rhombohedral SrIn$_2$SnO$_6$ (No. 148), 300 K by r2SCAN meta-GGA → median speed (heat carriers along the worst direction) 1.8 km/s, median lifetime (heat carriers along the worst direction) 18 ps
MoAlB MAB phase (Cmcm) by r2SCAN + spin-orbit coupling (remark: The undoped crystal's own electrons and holes change the coefficient by 10 μV/K or more up to 10²¹ per cm³ at 300 K, up to 10²¹ at 600 K and up to 10²¹ at 900 K, and the second set's often at heavier doping and lower temperature too. Those values, of which some even have their sign reversed, hang on the overlap, and on giving electrons and holes the same relaxation time. r2SCAN can close a real gap. HSE06 gives these bands no gap) → undoped conductivity over relaxation time (c, 300 K) 170 ×10¹⁸ per Ω m s, undoped conductivity over relaxation time (c, 600 K) 170 ×10¹⁸ per Ω m s, undoped conductivity over relaxation time (c, 900 K) 180 ×10¹⁸ per Ω m s
rhombohedral CsCmTe$_2$ (No. 166) by r2SCAN+rVV10 → band centre from the valence band top (filled shells, Te 5s) -10.07 eV, electrons per atom (filled shells, Te 5p) 4.8, band centre from the valence band top (filled shells, Te 5p) -1.51 eV
tetragonal Ag$_3$F$_4$ (No. 122) by r2SCAN and HSE06 → largest shear thickness coupling k2 1.4 %, largest clamped film e31f 0.19 C/m², largest harvesting figure 0.25 GPa